Computed values

Crystal; Symmetry; Method; Remark; Excess enthalpy over a mechanical mixture of C2/m Al₅S₆ and C2/m Y₅S₆ [meV per atom]
Y3Al2S6; C2/m; LAK; doubtful: it includes the strain energy of another functional's geometry; 122.0